r2SCAN gives Y2MnPt7P3 (I-4m2) a largest spin moment within a sphere of 4.32 μB.
r2SCAN predicts that BiFe2Zr5 (I4/mcm) has a largest spin moment within a sphere of 2.29 μB and a best other order less best altermagnet of -108 meV per magnetic atom.
r2SCAN predicts that Fe2Y2C3 (C2/m) has a largest spin moment within a sphere of 1.72 μB.
r2SCAN+U predicts that FeZn2K3F9 (C2/m) has a largest spin moment within a sphere of 3.48 μB.
r2SCAN gives Zr6FeSb2 (P-62m) a largest spin moment within a sphere of 2.03 μB.
r2SCAN predicts that Co3ZnAl4 (P4/mmm) has a largest spin moment within a sphere of 0.85 μB.
r2SCAN+rVV10 gives Na2CeYTe4 (P2/m) a largest spin moment within a sphere of 1.04 μB.
r2SCAN gives Sc2Fe3Al (P63/mmc) a largest spin moment within a sphere of 2.42 μB and a best other order less best altermagnet of -228 meV per magnetic atom.
r2SCAN+U predicts that MnK3O4 (I-42m) has a largest spin moment within a sphere of 1.57 μB.
r2SCAN gives Fe6La12Ge (Im-3) a largest spin moment within a sphere of 2.39 μB.
r2SCAN+U+rVV10 predicts that FeKCsBr4 (P-1) has a largest spin moment within a sphere of 3.52 μB.
r2SCAN+rVV10 predicts that SnPuNa2Se4 (P2/m) has a largest spin moment within a sphere of 4.75 μB.
r2SCAN+U gives Na3CrBO7P (P21/m) a largest spin moment within a sphere of 2.44 μB.
r2SCAN gives Ti5Fe4Ag (P4/mmm) a largest spin moment within a sphere of 1.58 μB.